Computed values

r2SCAN+rVV10 run on C4H8N3O3P (P21) finished: energy above hull = 176 meV/atom, cohesive energy = 4.58 eV/atom, density = 1.69 g/cm³
r2SCAN+U run on rhombohedral Cs1 F6 Np1 (R-3) finished: energy above hull = 0.0 meV/atom, density = 5.23 g/cm³